Calculated properties

According to r²SCAN, the scandium hafnium gallium germanide ScHfGaGe₃ [Amm2] has a unscreened plasma energy of free electrons of 5.12 eV, a least unscreened plasma energy over polarisations of 4.10 eV, a lowest plasmon of 17.15 eV, a sunlight absorbed by an opaque piece of 40 %, a daylight through a 10 nm film of 20 % and a width of hyperbolic range of 0.00 eV. According to r²SCAN, the strontium palladium copper antimonide SrPd₄CuSb₂ [R-3m] has a unscreened plasma energy of free electrons of 4.67 eV, a least unscreened plasma energy over polarisations of 2.47 eV, a lowest plasmon of 12.16 eV, a sunlight absorbed by an opaque piece of 41 %, a daylight through a 10 nm film of 30 % and a width of hyperbolic range of 0.06 eV. At the r²SCAN level, intermetallic Zr₂RuAg [P4/mmm] shows a unscreened plasma energy of free electrons of 4.54 eV, a least unscreened plasma energy over polarisations of 3.71 eV, a lowest plasmon of 12.50 eV, a plasmonic quality −ε1/ε2 at 633 nm of 0.14, a sunlight absorbed by an opaque piece of 42 % and a daylight through a 10 nm film of 29 %. At the r²SCAN level, intermetallic CaMgAg₄ [F-43m] shows a unscreened plasma energy of free electrons of 5.92 eV, a lowest plasmon of 9.07 eV, a plasmonic quality −ε1/ε2 at 633 nm of 2.1, a sunlight absorbed by an opaque piece of 21 %, a daylight through a 10 nm film of 46 % and a mean interband ε2 from 800 to 2500 nm of 30. At the r²SCAN level, intermetallic MoNi₂Pd [Pmmm] shows a unscreened plasma energy of free electrons of 5.43 eV, a least unscreened plasma energy over polarisations of 4.47 eV, a lowest plasmon of 9.26 eV, a plasmonic quality −ε1/ε2 at 633 nm of 0.00, a sunlight absorbed by an opaque piece of 32 % and a daylight through a 10 nm film of 10 %. According to r²SCAN+U, the barium tungsten oxide BaW₄O₁₂ [Im-3m] has a unscreened plasma energy of free electrons of 4.15 eV, a lowest plasmon of 1.95 eV, a width of clear window above plasmon of 1.46 eV, a sunlight absorbed by an opaque piece of 45 %, a daylight through a 10 nm film of 98 % and a mean interband ε2 from 800 to 2500 nm of 2.2. At the r²SCAN level, intermetallic CoCuGa₂ [P4/mmm] shows a unscreened plasma energy of free electrons of 5.44 eV, a least unscreened plasma energy over polarisations of 3.42 eV, a lowest plasmon of 16.37 eV, a sunlight absorbed by an opaque piece of 41 %, a daylight through a 10 nm film of 25 % and a width of hyperbolic range of 0.00 eV. At the r²SCAN level, La3RhSn5 [P-62m] shows a unscreened plasma energy of free electrons of 3.32 eV, a least unscreened plasma energy over polarisations of 2.92 eV, a lowest plasmon of 12.88 eV, a sunlight absorbed by an opaque piece of 44 %, a daylight through a 10 nm film of 24 % and a width of hyperbolic range of 0.00 eV.